Q: What does PBE give for GeHfO4 [P2_1/c, monoclinic]?
A: The conventional cell volume is 134.2 Å³ and the number of atoms in the cell is 12.

Task: estimate the r2SCAN result for CuSn2SbTe3Se [R3m, rhombohedral].
Answer: conventional cell volume (hexagonal axes) 696.7 Å³ and number of atoms in the cell 24

Task: estimate the r2SCAN result for ZrSbH [P4/nmm].
Answer: conventional cell volume (Z = 2) 95.40 Å³

Q: What does MACE-MPA-0 (machine-learned potential) give for Cu2HgGeS4 [Ama2, orthorhombic]?
A: The conventional cell volume is 665.9 Å³ and the number of formula units Z is 4.

Q: What does PET-MAD-S 1.6 (machine-learned potential) give for Cs2FBr [P4/mmm, tetragonal]?
A: The conventional cell volume (Z = 1) is 127.8 Å³.

Task: estimate the HISS+SOC result for Sr2Mg2HfScAu4 [C222, orthorhombic].
Answer: conventional cell volume (20 atoms) 487.4 Å³ and volume per atom 24.37 Å³

Q: What does r²SCAN+rVV10 give for MgCdZn2Se4 [R3m, rhombohedral]?
A: The conventional cell volume (hexagonal axes) is 594.0 Å³, the number of atoms in the cell is 24 and the volume per atom is 24.75 Å³.

Q: What does B3LYP give for KIn(TeO3)2 [Pnma, orthorhombic]?
A: The conventional cell volume (Z = 4) is 705.2 Å³.

Q: What does PBE give for Ag3Bi2SbSe6 [P-3m1]?
A: The conventional cell volume (12 atoms) is 298.2 Å³.

Q: What does r2SCAN give for AlAgSeS [P3m1]?
A: The conventional cell volume (12 atoms) is 238.3 Å³.

Q: What does MACE-MPA-0 (machine-learned potential) give for Mg4GeTe3S2 [Cm, monoclinic]?
A: The conventional cell volume is 481.4 Å³ and the number of atoms in the cell is 20.

Q: What does rigid-ion Morse (force field) give for BaCu2O2 [I41/amd] (remark: doubtful: it relaxed to a cell whose proportions differ from the given one's by over 8%)?
A: The conventional cell volume (20 atoms) is 320.9 Å³.